compound  symmetry  theory  result
W3CAs  Cmcm  PET-OMAD-S (machine-learned potential)  cell volume V (20 atoms) 270.1 Å³
KYO2  P63/mmc  r2SCAN+D3(BJ)  cell volume V (8 atoms) 126.5 Å³
Sc3InN4  R-3m  PBEsol  cell volume V (hexagonal axes) 553.9 Å³; number of formula units Z 6
MoSi2-type Ti2Pd  I4/mmm  PET-OMAD-S (machine-learned potential)  cell volume V (6 atoms) 93.20 Å³
KAsBr4  C2/c  r2SCAN+rVV10  cell volume V 771.6 Å³; number of atoms in the cell 24; volume per atom 32.15 Å³
CdAs2  I4122  r2SCAN  cell volume V (12 atoms) 305.4 Å³
RbNaCoMnSe3  C2/m  HSE06  cell volume V (28 atoms) 792.4 Å³
Al2Tl2OSe3  P3m1  MACE-MPA-0 (machine-learned potential)  cell volume V (8 atoms) 170.5 Å³; volume per atom 21.32 Å³